Calculated properties

Cd$_4$ZnSTe$_4$ [R3m, No. 160] by N12 → atomic volume 31.3 Å³/atom